DFT results

formula & symmetry & theory & volume [Å³ per atom] \\
\hline
Y3PdIn2Al3 & P-62m & LDA & 21 \\